{"compound": "MgCdZnMoO6", "space_group": "R3", "method": "r2SCAN+D3(BJ)-ATM", "volume of the unit cell (hexagonal axes, Z = 3) [Å³]": 333.3, "volume per atom [Å³]": 11.11}
{"compound": "RbYHf2O6", "space_group": "P-31m", "method": "r2SCAN+rVV10", "volume of the unit cell [Å³]": 189.3, "number of atoms in the cell": 10, "volume per atom [Å³]": 18.93}
{"compound": "Fe2Co", "space_group": "P-3m1", "method": "MEAM (force field)", "volume of the unit cell [Å³]": 34.71, "number of formula units Z": 1}
{"compound": "Cd3Zn3Se3Te2S", "space_group": "Cm", "method": "Stillinger-Weber (force field)", "volume of the unit cell (Z = 2) [Å³]": 636.4, "volume per atom [Å³]": 26.52}